compound; space group; system; functional; remark; result
orthorhombic SrBiO2Br; Cmcm, orthorhombic; substitutional lead on the bismuth site (PbBi); r²SCAN with HSE06 band edges; -; "(0/-1) charge transition level above the VBM 1.42 eV; (0/-1) charge transition level below the CBM 2.83 eV"
monoclinic Bi3In5S12; C2/m, monoclinic; vacancy on the indium sublattice (VIn), 2c (0, 0, 0.5); hybrid DFT (HSE06); further charges may be stable; "(+1/-3) charge transition level above the VBM 0.67 eV; (+1/-3) charge transition level below the CBM 1.42 eV"